Computed values

BeMnS<sub>2</sub> (beryllium manganese sulfide) (No. 122) was studied in PET-OMat-S (machine-learned potential), where its unit cell volume (16 atoms) equals 285.2 Å³. CuAu-ordered GaAlN2 (P-4m2) was studied in PBE, where its cell volume V equals 44.84 Å³, its number of formula units Z equals 1 and its volume per atom equals 11.21 Å³. Within r2SCAN+rVV10, Ti<sub>5</sub>Pt<sub>4</sub>Au intermetallic (No. 123) is found to have a conventional cell volume (Z = 1) of 153.7 Å³. Within MACE-MPA-0 (machine-learned potential), Al<sub>3</sub>InSb<sub>2</sub>As<sub>2</sub> (No. 160) is found to have a volume of the unit cell (hexagonal axes) of 666.8 Å³, a number of formula units Z of 3 and a volume per atom of 27.78 Å³. ordered Sn<sub>0.125</sub>Ge<sub>0.125</sub>Si<sub>0.75</sub> (No. 111) was studied in PBE, where its cell volume equals 180.2 Å³ and its number of atoms in the cell equals 8. Y2Ge3N4O3 (P-421m) was studied in HSE06, where its volume of the unit cell equals 311.4 Å³ and its number of formula units Z equals 2. Ca<sub>6</sub>CBi<sub>2</sub>O (No. 225) was studied in r²SCAN, where its unit cell volume (Z = 4) equals 956.4 Å³ and its volume per atom equals 23.91 Å³. Within PBEsol, HfGe (Fm-3m) is found to have a unit cell volume of 155.5 Å³ and a number of atoms in the cell of 8. Within r²SCAN, BaZnGaSi<sub>2</sub> (barium zinc gallium silicide) (No. 119) is found to have a unit cell volume of 210.0 Å³ and a number of atoms in the cell of 10. Within PET-OMAD-S (machine-learned potential), rock salt ZrAs is found to have a volume of the conventional unit cell of 157.8 Å³ and a number of atoms in the cell of 8. Within r²SCAN, Na5GdO4 (Pmmn) is found to have a volume of the conventional unit cell (20 atoms) of 323.8 Å³. GeSiO4 (I41md) was studied in SevenNet-0 (machine-learned potential), where its unit cell volume equals 212.5 Å³ and its number of formula units Z equals 4. BaMgGa4 (P6/mmm) was studied in SCAN+rVV10, where its conventional cell volume (6 atoms) equals 134.5 Å³. ZrCoBi (F-43m) was studied in PBEsol, where its unit-cell volume equals 231.5 Å³ and its number of atoms in the cell equals 12. Ru<sub>5</sub>Pb<sub>3</sub> intermetallic (No. 65) was studied in r²SCAN, where its volume of the unit cell equals 274.4 Å³ and its number of atoms in the cell equals 16. Within r2SCAN+rVV10, MgSb<sub>2</sub> (magnesium antimonide) (No. 96) is found to have a volume of the conventional unit cell of 360.8 Å³ and a number of formula units Z of 4. AlB2-type HfB<sub>2</sub> (No. 191) was studied in r2SCAN+rVV10, where its volume of the unit cell equals 29.49 Å³, its number of atoms in the cell equals 3 and its volume per atom equals 9.829 Å³. BeB<sub>2</sub>O<sub>4</sub> (No. 72) was studied in r2SCAN+rVV10, where its conventional cell volume equals 270.2 Å³ and its number of formula units Z equals 4. Na5BrI4 (I4/mmm) was studied in PBEsol, where its cell volume equals 631.7 Å³, its number of formula units Z equals 2 and its volume per atom equals 31.58 Å³. K<sub>2</sub>SnO<sub>2</sub> (potassium tin oxide) (No. 19) was studied in r2SCAN+rVV10, where its conventional cell volume (20 atoms) equals 422.8 Å³. Ca<sub>2</sub>LaInS<sub>4</sub> (calcium lanthanum indium sulfide) (No. 10) was studied in r²SCAN, where its conventional cell volume (Z = 1) equals 205.1 Å³ and its volume per atom equals 25.64 Å³. Within optB88-vdW+U, HgO (mercury oxide) (No. 216) is found to have a unit cell volume of 147.5 Å³, a number of formula units Z of 4 and a volume per atom of 18.44 Å³. La<sub>4</sub>IrPd intermetallic (No. 11) was studied in r²SCAN, where its unit cell volume equals 358.3 Å³ and its number of formula units Z equals 2. Within r²SCAN, PrNiO3 (Pnma) is found to have a unit cell volume (Z = 4) of 222.8 Å³. xenotime YPO<sub>4</sub> (No. 141) was studied in PBE, where its cell volume (24 atoms) equals 294.7 Å³. Within PBE, Ga4TeSeS2 (Pm) is found to have a volume of the conventional unit cell of 217.0 Å³ and a number of atoms in the cell of 8. Within PBEsol, GdPdIn intermetallic (No. 189) is found to have a unit cell volume of 193.8 Å³ and a number of formula units Z of 3. W<sub>3</sub>Se<sub>2</sub>Te<sub>4</sub> (No. 187) was studied in r2SCAN+rVV10, where its volume of the unit cell equals 223.1 Å³ and its number of formula units Z equals 1. Hf<sub>2</sub>TiSe<sub>6</sub> (hafnium titanium selenide) (No. 12) was studied in PBE+D3(BJ), where its unit-cell volume (18 atoms) equals 414.5 Å³. Ta<sub>3</sub>W<sub>2</sub>V intermetallic (No. 123) was studied in r²SCAN, where its volume of the conventional unit cell (Z = 1) equals 98.80 Å³. Within r²SCAN, LaSbS<sub>3</sub> (No. 14) is found to have a cell volume of 544.8 Å³, a number of formula units Z of 4 and a volume per atom of 27.24 Å³. TiAlO3 (R3c) was studied in SevenNet-l3i5 (machine-learned potential), where its unit cell volume (hexagonal axes, Z = 6) equals 292.0 Å³ and its volume per atom equals 9.734 Å³.